crystal	space group	functional	result
calcium platinum gallium germanide CaPt$_2$GaGe	I4mm, No. 107	SG4	volume of the conventional unit cell 180.8 Å³; number of atoms in the cell 10
SnS2	Imma	r2SCAN+rVV10	unit cell volume (24 atoms) 564.2 Å³
Cu4S3Br	Pmn21	r2SCAN	conventional cell volume (Z = 2) 297.8 Å³
strontium manganese phosphide Sr$_3$Mn$_2$P$_4$	C2/m, No. 12	r2SCAN	cell volume 430.6 Å³; number of formula units Z 2
CaZn2N2	P-3m1	PET-MAD-S 1.6 (machine-learned potential)	conventional cell volume (5 atoms) 61.45 Å³
YZrAl	P4/nmm	MACE-MPA-0 (machine-learned potential)	volume of the unit cell 148.5 Å³; number of formula units Z 2
NaCoTiO4	P-6	r2SCAN	cell volume 204.1 Å³; number of formula units Z 3
Cu$_2$MgSSe$_3$Si	Cm, No. 8	PBEsol	cell volume V 332.8 Å³; number of formula units Z 2